Formula & Space group & Functional & Crystallographic density D_x [g/cm³] & Energy relative to competing phases [meV/atom] & Cohesive energy [eV atom⁻¹] \\
\hline
Sr6HfO8 & Fm-3m & r²SCAN & 5.31 & 24 & 5.83 \\